Calculated properties

* Pd3CuSn2 (P4/mmm): LAK volume of the unit cell (6 atoms) 106.4 Å³
* Cd2SnSe2Te (P3m1, #156): SevenNet-0 (machine-learned potential) volume of the conventional unit cell 158.9 Å³, number of formula units Z 1, volume per atom 26.49 Å³
* lanthanum gallium phosphide La5Ga2P (Pnma, #62): r2SCAN meta-GGA unit cell volume 956.5 Å³, number of atoms in the cell 32
* AsSBr (P21/m, #11): r²SCAN+D3(BJ) unit-cell volume (Z = 2) 153.2 Å³
* intermetallic PdPtSn2 (Pmn21, #31): rMS-RPBEl volume of the unit cell 154.8 Å³, number of atoms in the cell 8
* sulvanite (VCu3S4): r2SCAN meta-GGA volume of the unit cell (Z = 1) 156.2 Å³
* chalcopyrite GaLiTe2: r²SCAN+rVV10 unit cell volume 471.7 Å³, number of atoms in the cell 16
* In2SbGa6Al3P12 (C2, #5): r2SCAN meta-GGA volume of the unit cell (Z = 2) 1045 Å³
* rocksalt LaN (Fm-3m, #225): r2SCAN meta-GGA cell volume (Z = 4) 148.8 Å³
* MoTiSr2BaO8 (R3m, #160): DFT (PBE) unit cell volume (hexagonal axes) 641.4 Å³, number of formula units Z 3
* LuLaSiO5 (P21/c, #14): r2SCAN meta-GGA volume of the conventional unit cell 430.1 Å³, number of atoms in the cell 32
* Hg6Cd3ZnS2Te8 (Cm, #8): Stillinger-Weber (force field) unit cell volume 1249 Å³, number of formula units Z 2, volume per atom 31.23 Å³
* tin silicide Sn3Si7 (I-4m2, #119): HSE06 hybrid DFT unit-cell volume (20 atoms) 479.0 Å³
* K3BP2 (C2/c): DFT (PBEsol) unit cell volume 674.2 Å³, number of atoms in the cell 24
* indium tantalum fluoride InTaF8 (P4/m, #83): r²SCAN+rVV10 conventional cell volume 226.8 Å³, number of atoms in the cell 10
* cadmium zinc selenide Cd2ZnSe3 (I-4m2, #119): DFT (PBEsol) unit cell volume 314.2 Å³, number of formula units Z 2